Simulation summary

r²SCAN+rVV10 with HSE06 band edges run on Ag1 Ba1 Sc1 Se3 (P2₁/m), barium-on-silver antisite, in the growth that favours it most finished: formation energy in the +1 charge state with the Fermi level at the valence band maximum = 2.65 eV, formation energy in the 0 charge state with the Fermi level at the valence band maximum = 4.04 eV
r2SCAN meta-GGA run on Hf2FePdCu2Al2 (P-4m2) finished: EFG tensor eigenvalue Vzz for Hf = -1.23 ×10²¹ V/m², EFG asymmetry (Hf) = 0.08, unsigned quadrupole coupling constant (QCC) of Hf = 100 MHz, highest ν_NQR(Hf) = 21.4 MHz, EFG tensor eigenvalue Vzz for Fe = 0.32 ×10²¹ V/m², EFG asymmetry (Fe) = 0.00
HSE06 hybrid DFT run on chalcopyrite InGaAs₂, interstitial hydrogen atom finished: (0/+1) CTL above the VBM = 0.86 eV, (0/+1) CTL below the CBM = 0.00 eV
r²SCAN, against HSE06's band edges run on Ca5 F22 Zr3 (P2₁2₁2), interstitial aluminum atom finished: distance of the deepest charge transition level from the closer band edge = 1.40 eV
r²SCAN+rVV10 run on Cr3MoSe8 (Pm) finished: chromium phonon band centre = 251 cm⁻¹, molybdenum phonon band centre = 216 cm⁻¹, selenium phonon band centre = 166 cm⁻¹
RPA+ on r²SCAN's orbitals run on Si3N4, Au migration by the interstitial mechanism, β-phase, charge -1 (remark: this method missed its lab check) finished: energy barrier to migration along [0 0 1] = 0.13 eV
r2SCAN meta-GGA run on Bi2 S4 Yb1 (Pnma) finished: distance to the convex hull = 58 meV/atom, cohesive energy per atom = 3.59 eV atom⁻¹, D_calc = 7.14 g/cm3, formation energy E_f calculated with spin–orbit coupling (SOC) = -0.885 eV atom⁻¹
r²SCAN+SOC run on Ru2 Ti1 W1 (Cmcm) (remark: doubtful: it includes the strain energy of another functional's geometry) finished: ΔHf = -0.31 eV atom⁻¹
r2SCAN meta-GGA run on Bi1 F6 Pd1 (Fm-3m) finished: Curie temp. = 348 K, mean-field estimate of the ordering temperature = 404 K, Curie–Weiss temperature = 404 K
r2SCAN meta-GGA run on (10-10)-oriented CaCu5-type YFe₅ surface, outermost layer Fe, subsurface 2 Fe and, on the other side, outermost layer YFe, subsurface Fe finished: average surface formation energy = 1.89 J m⁻², mean direction-averaged surface stress (tensile positive) = 1.1 N/m
r2SCAN meta-GGA run on LaMgNiGe2 (P4/nmm) finished: B0 = 86 GPa
DFT-LDA run on Mg1 Se4 Sn2 Sr1 (Cmmm), -1.5% biaxial strain in the (100) plane finished: volume per atom = 24.4 Å³/atom
HSE06 hybrid DFT run on Al2 Au8 Mg1 (P-1), neutral magnesium self-interstitial, 33-atom cell, from the pure elements (remark: doubtful: it includes the strain energy of another functional's geometry) finished: ΔEf = -0.47 eV
r²SCAN + spin-orbit coupling run on Co1 Fe1 Rh1 (I4mm) finished: Co orbital moment for magnetization along the c axis = 0.060 μB, orbital moment per Co atom (M ∥ a) = 0.063 μB
r²SCAN+rVV10 run on Ti3IrS8 (R-3m) finished: mean ε2 over 800–2500 nm (interband only, no Drude term) = 7.5
r²SCAN+rVV10 shifted to the HSE06 gap run on As1 Cs1 Po2 (R-3m) finished: theoretical excess of the optical onset over the energy gap = 0.24 eV, E_onset (direct absorption, α = 10/μm) = 1.16 eV, α_dir(589 nm) = 59 per μm, maximum theoretical PV efficiency for a 0.5-micrometer-thick absorber (direct absorption only) = 9.4 %
HSE06 hybrid DFT run on α-Al2O3 (R-3c), Mg on Al's site next to a vacancy of Al (remark: Mg_Al–v_Al(+2) can rearrange into a lower defect; the host may rearrange around Mg_Al–v_Al(+2); Mg_Al–v_Al can rearrange into a lower defect; shallow levels aren't counted) finished: max. stable charge state = 2 e
r2SCAN meta-GGA run on Hf1 Pt1 Ru1 Zn1 (F-43m) finished: imaginary dielectric function ε2 (interband only) at 3 eV = 16, imaginary dielectric function ε2 (interband only) at 5 eV = 14
r2SCAN meta-GGA run on Ba1 Rh2 Sn3 (Cmcm) finished: imaginary dielectric function ε2 (interband only) at 3 eV = 9.8, imaginary dielectric function ε2 (interband only) at 5 eV = 9.1
r²SCAN+rVV10 run on Au1 Cs4 I3 (Cmmm) finished: effective mass of holes in the c direction = 3.7 m_e, hole effective mass along the b axis = 5.7 m_e, mh* (∥ a) = 11 m_e
r2SCAN meta-GGA run on Sr2ZrTiO6 (I4/m) finished: 4d-projected electron count per Zr site in the occupied bands = 1.8, VBM-referenced center of mass of the occupied Zr 4d partial DOS = -2.94 eV, 3d-projected electron count per Ti site in the occupied bands = 1.9, VBM-referenced center of mass of the occupied Ti 3d partial DOS = -3.00 eV, 2p-projected electron count per O site in the occupied bands = 5.1, VBM-referenced center of mass of the occupied O 2p partial DOS = -1.89 eV
r²SCAN+D4 run on Al6BAs7 (R3m), neutral As vacancy (site 4 of 7), 56-atom cell, from the pure elements (remark: doubtful: it includes the strain energy of another functional's geometry) finished: ΔEf = 4.37 eV
HSE06 hybrid DFT run on GaP, Zr migration by the interstitial mechanism, zinc-blende, charge +1, unpaired electrons: 3 (remark: If the spin changes on the way, to 1 unpaired electrons, the barrier in r2SCAN could be as low as 1.49 eV; If the spin changes on the way, to 1 unpaired electrons, the barrier in HSE06 could be as low as 1.59 eV) finished: 3D migration barrier = 2.46 eV
r²SCAN+rVV10 run on As3 Ba3 Sr2 (P6₃/mcm) finished: EFG tensor eigenvalue Vzz for Ba = -10.5 ×10²¹ V/m², EFG asymmetry (Ba) = 0.56, unsigned quadrupole coupling constant (QCC) of Ba = 60.0 MHz, highest ν_NQR(Ba) = 31.6 MHz, EFG tensor eigenvalue Vzz for Sr = 0.81 ×10²¹ V/m², EFG asymmetry (Sr) = 0.00